Calculated properties

Within r2SCAN, zinc-blende AlAs (F-43m) is found to have a conventional cell volume of 182.9 Å³ and a number of atoms in the cell of 8.
Zr5Ta (#189) was studied in OFR2, where its unit-cell volume (6 atoms) equals 131.8 Å³ and its volume per atom equals 21.97 Å³.
Na2PbUS4 (P2/m) was studied in r2SCAN, where its volume of the unit cell equals 195.0 Å³ and its number of atoms in the cell equals 8.
Within PET-MAD-S 1.6 (machine-learned potential), Cu6Zn (R-3m) is found to have a cell volume V (hexagonal axes, 21 atoms) of 247.2 Å³ and a volume per atom of 11.77 Å³.
Ag2ClBr (#166) was studied in PBE+D3(BJ), where its unit cell volume (hexagonal axes) equals 270.9 Å³ and its number of formula units Z equals 3.
AgPS (Pnma) was studied in r2SCAN, where its unit cell volume equals 248.5 Å³, its number of formula units Z equals 4 and its volume per atom equals 20.71 Å³.
CsCl-type LiAu (Pm-3m) was studied in PBE+SOC, where its volume of the conventional unit cell (Z = 1) equals 30.02 Å³.
Within r²SCAN+rVV10, Pt2NiPdTe8 (#2) is found to have a unit-cell volume (Z = 1) of 291.4 Å³.
Hf2ScCu3Al6 (#12) was studied in r²SCAN+SOC, where its cell volume equals 381.9 Å³ and its number of formula units Z equals 2.
Ni2Ru3 (R-3m) was studied in r2SCAN, where its cell volume (hexagonal axes) equals 187.6 Å³ and its number of formula units Z equals 3.
Ag2MgSiS4 (#121) was studied in HSE06+D3, where its unit cell volume equals 334.4 Å³, its number of atoms in the cell equals 16 and its volume per atom equals 20.90 Å³.
K2NiF4-type calcium orthogermanate was studied in r2SCAN, where its cell volume V equals 164.0 Å³ and its number of formula units Z equals 2.
K2SnBr4 (#12) was studied in PET-OMat-S (machine-learned potential), where its unit cell volume (14 atoms) equals 520.8 Å³.
NaCl-type barium selenide was studied in MACE-MPA-0+D3(BJ) (machine-learned potential), where its unit-cell volume (8 atoms) equals 287.5 Å³.
Within PBEsol, hexagonal Ni3Sn is found to have a conventional cell volume (8 atoms) of 99.44 Å³.
Hf6RuSn2 (#189) was studied in r2SCAN, where its cell volume equals 189.7 Å³ and its number of atoms in the cell equals 9.